* BaS2 in Pna21, #33: HSEsol volume of the conventional unit cell (12 atoms) 347.6 Å³, volume per atom 28.97 Å³
* AgPb4 in Ccce, #68: GGA-PBEsol cell volume V (Z = 4) 562.5 Å³, volume per atom 28.12 Å³
* LuB3 in Pbam: r²SCAN cell volume 360.0 Å³, number of atoms in the cell 32
* LuMg2TaN4 in C2/c, #15: r²SCAN conventional cell volume (64 atoms) 715.5 Å³
* V2CSb in P63/mmc, #194: AM05 cell volume V (8 atoms) 106.3 Å³, volume per atom 13.28 Å³
* GeTiO3 in P4mm, #99: vdW-DF volume of the conventional unit cell (Z = 1) 69.67 Å³
* LiScTe2 in Pnnm, #58: GGA-PBEsol unit cell volume 196.5 Å³, number of atoms in the cell 8
* LaNiAuGa in R3m, #160: GGA-PBEsol unit cell volume (hexagonal axes) 238.1 Å³, number of formula units Z 3
* NiCu in Pm-3m, #221: EAM (force field) conventional cell volume 24.21 Å³, number of formula units Z 1
* AgSn2Bi3 in P-3m1, #164: r2SCAN+rVV10 unit cell volume 755.3 Å³, number of atoms in the cell 24
* Cs2Li2SiO4 in P-1, #2: r²SCAN unit cell volume (18 atoms) 287.4 Å³, volume per atom 15.97 Å³
* YBe2B13 in C2/m, #12: r2SCAN+rVV10 volume of the conventional unit cell (Z = 4) 508.8 Å³
* CuBiOTe in P4/nmm, #129: GGA-PBE cell volume V (Z = 2) 160.5 Å³
* Co3Ni5Ge5Si3 in Pm: r²SCAN volume of the unit cell 201.5 Å³, number of formula units Z 1
* Cu2GaAlS4 in I-4, #82: GGA-PBEsol unit-cell volume 290.5 Å³, number of atoms in the cell 16, volume per atom 18.16 Å³
* KF in Fm-3m, #225: PW91 unit cell volume 157.8 Å³, number of atoms in the cell 8